Computed values

r2SCANh predicts that potassium red bronze (KMo3O9) has a net magnetization of 0.0 μB/atom.
r2SCAN+rVV10 with HSE06 band edges predicts that Zn on Sb's site in CaZn2Sb2 [P-3m1] has a (0/-) CTL above the VBM of 0.01 eV, a (0/-) CTL below the CBM of 0.49 eV, a (-/2-) CTL above the VBM of 0.45 eV and a (-/2-) CTL below the CBM of 0.06 eV.
r2SCAN gives Pd2AuZn9 [P4/mmm] an ω_p of 8.17 eV, a root mean square (RMS) electron velocity on the Fermi surface of 12.1 ×10⁵ m/s, a product of resistivity and mean free path of 9.15 ×10⁻¹⁶ Ω m², a lowest free-carrier plasma energy of 7.94 eV, a ħω_p (max) of 8.28 eV and a resistivity–mean free path product along the best axis of 8.99 ×10⁻¹⁶ Ω m².
Measurements on unstrained Zn2TiO4 (cubic inverse spinel, Fd-3m) find an optical gap of 3.56 eV (direct Tauc plot, phase assigned within multiphase powder, diffuse reflectance Tauc plot). HSE06 predicts that Zn2TiO4 [Pbam] (on the lattice of Zn2HfO4) has a calculated minimum direct energy gap of 3.776 eV.